First-principles data

r²SCAN+rVV10 gives Cs₄Sb₂O₅ (space group Cm) a conduction-band effective mass of 1.30 m_0.
r²SCAN+rVV10 with HSE06 band edges gives monolayer α-In2Se3 (octahedral In down) on VS2 (remark: this method failed a lab check: a barrier's change between two contacts, against spectra) a barrier height ΦBn of 0.206 eV and a barrier height ΦBp of 1.33 eV.
r2SCAN gives Ti₂TaPt₃ (space group Imma) a volume dependence of the magnetic moment, ∂ln m/∂ln V of 2.38 and an incompressibility K of 224 GPa.
r²SCAN+rVV10 predicts that P63/mmc Ti2AlN(10-10) on I41/amd ZrSiO4(100) has a shortest interatomic distance across the interface of 2.04 Å and an interface dipole barrier of 0.71 eV.